Calculated properties

Within r2SCAN+SOC, n-type carriers in Bi₂GeTe₄ in R3̄m, #166 (remark: The undoped crystal's own electrons and holes change the coefficient by 10 μV/K or more up to 10¹⁸ per cm³ at 300 K, up to 10¹⁹ at 600 K and up to 10²⁰ at 900 K, and the second set's often at heavier doping and lower temperature too. Those values, of which some even have their sign reversed, hang on the gap, and on giving electrons and holes the same relaxation time. r2SCAN usually makes a gap too narrow. HSE06 gives these bands a gap of 0.07 eV) is found to have a S at carrier concentration 1e+19 cm⁻³ and T = 300 K of -125 uV/K and a S at carrier concentration 1e+20 cm⁻³ and T = 300 K of -48 uV/K.
Within r2SCAN+SOC, hole carriers in thallium(I) hexafluoroarsenate in R3̄, #148 is found to have a S at carrier concentration 1e+18 cm⁻³ and T = 300 K of 775 uV/K, a S at carrier concentration 1e+19 cm⁻³ and T = 300 K of 577 uV/K, a S at carrier concentration 1e+20 cm⁻³ and T = 300 K of 378 uV/K and a S at carrier concentration 1e+21 cm⁻³ and T = 300 K of 182 uV/K.
Within HSE06+SOC, hole carriers in lithium metatantalate in Cmcm, #63 is found to have a S at carrier concentration 1e+18 cm⁻³ and T = 300 K of 664 uV/K, a S at carrier concentration 1e+19 cm⁻³ and T = 300 K of 466 uV/K, a S at carrier concentration 1e+20 cm⁻³ and T = 300 K of 271 uV/K and a S at carrier concentration 1e+21 cm⁻³ and T = 300 K of 104 uV/K.
Within HSE06+SOC, n-type carriers in NbRhGe in Pnma, #62 is found to have a S at carrier concentration 1e+18 cm⁻³ and T = 300 K of 15 uV/K, a S at carrier concentration 1e+19 cm⁻³ and T = 300 K of 15 uV/K, a S at carrier concentration 1e+20 cm⁻³ and T = 300 K of 13 uV/K and a S at carrier concentration 1e+21 cm⁻³ and T = 300 K of -15 uV/K.
Within r2SCAN+SOC, n-type carriers in CoSbP in P2₁/c, #14 (remark: The undoped crystal's own electrons and holes change the coefficient by 10 μV/K or more up to 10¹⁸ per cm³ at 300 K, up to 10²⁰ at 600 K and up to 10²⁰ at 900 K, and the second set's often at heavier doping and lower temperature too. Those values, of which some even have their sign reversed, hang on the gap, and on giving electrons and holes the same relaxation time. r2SCAN usually makes a gap too narrow. HSE06 gives these bands a gap of 0.28 eV) is found to have a S at carrier concentration 1e+18 cm⁻³ and T = 300 K of -159 uV/K, a S at carrier concentration 1e+19 cm⁻³ and T = 300 K of -343 uV/K, a S at carrier concentration 1e+20 cm⁻³ and T = 300 K of -178 uV/K and a S at carrier concentration 1e+21 cm⁻³ and T = 300 K of -96 uV/K.
Hole carriers in Sr₂CrN₃ in P1̄, #2 was studied in r2SCAN+SOC (remark: The undoped crystal's own electrons and holes change the coefficient by 10 μV/K or more up to 10¹⁸ per cm³ at 600 K and up to 10¹⁹ at 900 K, and the second set's often at heavier doping and lower temperature too. Those values, of which some even have their sign reversed, hang on the gap, and on giving electrons and holes the same relaxation time. r2SCAN usually makes a gap too narrow. HSE06 gives these bands a gap of 1.94 eV), where its S at carrier concentration 1e+18 cm⁻³ and T = 300 K equals 734 uV/K, its S at carrier concentration 1e+19 cm⁻³ and T = 300 K equals 536 uV/K, its S at carrier concentration 1e+20 cm⁻³ and T = 300 K equals 338 uV/K and its S at carrier concentration 1e+21 cm⁻³ and T = 300 K equals 142 uV/K.
Within HSE06+SOC, n-type carriers in CuScAs₂O₇ in C2, #5 is found to have a S at carrier concentration 1e+18 cm⁻³ and T = 300 K of -393 uV/K, a S at carrier concentration 1e+19 cm⁻³ and T = 300 K of -204 uV/K and a S at carrier concentration 1e+20 cm⁻³ and T = 300 K of -64 uV/K.
Hole carriers in scandium sesquiselenide in R3̄, #148 was studied in HSE06+SOC, where its S at carrier concentration 1e+18 cm⁻³ and T = 300 K equals 408 uV/K, its S at carrier concentration 1e+19 cm⁻³ and T = 300 K equals 225 uV/K, its S at carrier concentration 1e+20 cm⁻³ and T = 300 K equals 94 uV/K and its S at carrier concentration 1e+21 cm⁻³ and T = 300 K equals 28 uV/K.
Within HSE06+SOC, n-type carriers in Ba₂BiSbS₅ in Cmc2₁, #36 is found to have a S at carrier concentration 1e+18 cm⁻³ and T = 300 K of -328 uV/K, a S at carrier concentration 1e+19 cm⁻³ and T = 300 K of -224 uV/K, a S at carrier concentration 1e+20 cm⁻³ and T = 300 K of -78 uV/K and a S at carrier concentration 1e+21 cm⁻³ and T = 300 K of -35 uV/K.
Within r2SCAN+SOC, n-type carriers in thulium oxysulfide in P3̄m1, #164 is found to have a S at carrier concentration 1e+18 cm⁻³ and T = 300 K of -500 uV/K, a S at carrier concentration 1e+19 cm⁻³ and T = 300 K of -305 uV/K, a S at carrier concentration 1e+20 cm⁻³ and T = 300 K of -131 uV/K and a S at carrier concentration 1e+21 cm⁻³ and T = 300 K of -40 uV/K.
Holes in GaAlP2 in R3m was studied in HSE06+SOC, where its S at carrier concentration 1e+18 cm⁻³ and T = 300 K equals 534 uV/K, its S at carrier concentration 1e+19 cm⁻³ and T = 300 K equals 341 uV/K, its S at carrier concentration 1e+20 cm⁻³ and T = 300 K equals 170 uV/K and its S at carrier concentration 1e+21 cm⁻³ and T = 300 K equals 52 uV/K.
Within HSE06+SOC, electrons in W3MoSe8 in P-6m2 is found to have a S at carrier concentration 1e+18 cm⁻³ and T = 300 K of -536 uV/K, a S at carrier concentration 1e+19 cm⁻³ and T = 300 K of -343 uV/K, a S at carrier concentration 1e+20 cm⁻³ and T = 300 K of -171 uV/K and a S at carrier concentration 1e+21 cm⁻³ and T = 300 K of -47 uV/K.
Hole carriers in strontium tetraborate in Pmn2₁, #31 was studied in r2SCAN+SOC (remark: The holes are so heavy that they may hop rather than move in bands, which the calculation assumes), where its S at carrier concentration 1e+18 cm⁻³ and T = 300 K equals 765 uV/K, its S at carrier concentration 1e+19 cm⁻³ and T = 300 K equals 567 uV/K, its S at carrier concentration 1e+20 cm⁻³ and T = 300 K equals 369 uV/K and its S at carrier concentration 1e+21 cm⁻³ and T = 300 K equals 173 uV/K.
Hole carriers in hexagonal barium zirconium selenide was studied in r2SCAN+SOC (remark: The undoped crystal's own electrons and holes change the coefficient by 10 μV/K or more up to 10¹⁹ per cm³ at 300 K, up to 10²⁰ at 600 K and up to 10²⁰ at 900 K, and the second set's often at heavier doping and lower temperature too. Those values hang on the gap, and on giving electrons and holes the same relaxation time. r2SCAN can close a real gap. HSE06 gives these bands a gap of 0.02 eV), where its S at carrier concentration 1e+18 cm⁻³ and T = 300 K equals 34 uV/K, its S at carrier concentration 1e+19 cm⁻³ and T = 300 K equals 90 uV/K, its S at carrier concentration 1e+20 cm⁻³ and T = 300 K equals 131 uV/K and its S at carrier concentration 1e+21 cm⁻³ and T = 300 K equals 59 uV/K.
Within HSE06+SOC, n-type carriers in Ag₂ZnSiTe₄ in I4̄, #82 is found to have a S at carrier concentration 1e+18 cm⁻³ and T = 300 K of -276 uV/K, a S at carrier concentration 1e+19 cm⁻³ and T = 300 K of -153 uV/K, a S at carrier concentration 1e+20 cm⁻³ and T = 300 K of -80 uV/K and a S at carrier concentration 1e+21 cm⁻³ and T = 300 K of -33 uV/K.
N-type carriers in Cd₅(BO₃)₃F in Cm, #8 was studied in r2SCAN+SOC, where its S at carrier concentration 1e+18 cm⁻³ and T = 300 K equals -372 uV/K, its S at carrier concentration 1e+19 cm⁻³ and T = 300 K equals -185 uV/K and its S at carrier concentration 1e+20 cm⁻³ and T = 300 K equals -55 uV/K.
Within r2SCAN+SOC, hole carriers in Hf₂N₂S in P3̄m1, #164 is found to have a S at carrier concentration 1e+18 cm⁻³ and T = 300 K of 396 uV/K, a S at carrier concentration 1e+19 cm⁻³ and T = 300 K of 207 uV/K and a S at carrier concentration 1e+20 cm⁻³ and T = 300 K of 71 uV/K.
Hole carriers in Ba(OCN)I in Pnma, #62 was studied in HSE06+SOC, where its S at carrier concentration 1e+18 cm⁻³ and T = 300 K equals 622 uV/K, its S at carrier concentration 1e+19 cm⁻³ and T = 300 K equals 424 uV/K, its S at carrier concentration 1e+20 cm⁻³ and T = 300 K equals 233 uV/K and its S at carrier concentration 1e+21 cm⁻³ and T = 300 K equals 62 uV/K.
N-type carriers in KZn₂(BO₃)Cl₂ in R32, #155 was studied in r2SCAN+SOC, where its S at carrier concentration 1e+18 cm⁻³ and T = 300 K equals -405 uV/K, its S at carrier concentration 1e+19 cm⁻³ and T = 300 K equals -214 uV/K and its S at carrier concentration 1e+20 cm⁻³ and T = 300 K equals -69 uV/K.
Electrons in Ag2Ta4O11 in R-3c was studied in HSE06+SOC, where its S at carrier concentration 1e+18 cm⁻³ and T = 300 K equals -435 uV/K, its S at carrier concentration 1e+19 cm⁻³ and T = 300 K equals -250 uV/K, its S at carrier concentration 1e+20 cm⁻³ and T = 300 K equals -150 uV/K and its S at carrier concentration 1e+21 cm⁻³ and T = 300 K equals -83 uV/K.
Within HSE06+SOC, n-type carriers in 1:2 ordered perovskite barium zinc tantalum oxide is found to have a S at carrier concentration 1e+18 cm⁻³ and T = 300 K of -478 uV/K, a S at carrier concentration 1e+19 cm⁻³ and T = 300 K of -284 uV/K, a S at carrier concentration 1e+20 cm⁻³ and T = 300 K of -124 uV/K and a S at carrier concentration 1e+21 cm⁻³ and T = 300 K of -72 uV/K.
Within HSE06+SOC, holes in BaMg(CO3)2 in R-3m is found to have a S at carrier concentration 1e+18 cm⁻³ and T = 300 K of 600 uV/K, a S at carrier concentration 1e+19 cm⁻³ and T = 300 K of 402 uV/K, a S at carrier concentration 1e+20 cm⁻³ and T = 300 K of 212 uV/K and a S at carrier concentration 1e+21 cm⁻³ and T = 300 K of 63 uV/K.
Within r2SCAN+SOC, n-type carriers in Ag₃Sc(AsO₄)₂ in C2/m, #12 is found to have a S at carrier concentration 1e+18 cm⁻³ and T = 300 K of -374 uV/K, a S at carrier concentration 1e+19 cm⁻³ and T = 300 K of -186 uV/K and a S at carrier concentration 1e+20 cm⁻³ and T = 300 K of -56 uV/K.
Within r2SCAN+SOC, holes in BaPd2Se4 in P21/m (remark: The undoped crystal's own electrons and holes change the coefficient by 10 μV/K or more up to 10¹⁸ per cm³ at 600 K and up to 10¹⁹ at 900 K, and the second set's often at heavier doping and lower temperature too. Those values, of which some even have their sign reversed, hang on the gap, and on giving electrons and holes the same relaxation time. r2SCAN usually makes a gap too narrow. HSE06 gives these bands a gap of 1.09 eV) is found to have a S at carrier concentration 1e+18 cm⁻³ and T = 300 K of 569 uV/K, a S at carrier concentration 1e+19 cm⁻³ and T = 300 K of 372 uV/K, a S at carrier concentration 1e+20 cm⁻³ and T = 300 K of 190 uV/K and a S at carrier concentration 1e+21 cm⁻³ and T = 300 K of 88 uV/K.